Simulation summary

We ran HSE06, with r2SCAN's spin-orbit correction on NaSrAsS4 (space group Ama2) and found that its calculated band gap in the cell is 2.74 eV.